{"compound": "SnHfO4", "space_group": "C2/c", "method": "SevenNet-l3i5 (machine-learned potential)", "conventional cell volume [Å³]": 281.3, "number of atoms in the cell": 24, "volume per atom [Å³]": 11.72}
{"compound": "AlGa2As3", "space_group": "Cm", "method": "WC", "conventional cell volume (24 atoms) [Å³]": 557.8}
{"compound": "MgScGaO4", "space_group": "Imma", "method": "r2SCAN meta-GGA", "conventional cell volume (Z = 4) [Å³]": 304.9}
{"compound": "GaMg2CuS4", "space_group": "I-4", "method": "GGA-PBEsol", "conventional cell volume [Å³]": 325.3, "number of formula units Z": 2, "volume per atom [Å³]": 20.33}